r²SCAN gives BeHg4Te5 [Cm] a conventional cell volume (20 atoms) of 649.5 Å³.

GGA-PBEsol predicts that Mg3Zn4Te7 [R3m] has a cell volume (hexagonal axes) of 1265 Å³ and a number of atoms in the cell of 42.